Simulation summary

MoW2GeSi5 (space group Fmm2) / DFT-LDA / volume of the unit cell: 481.6 Å³ / number of atoms in the cell: 36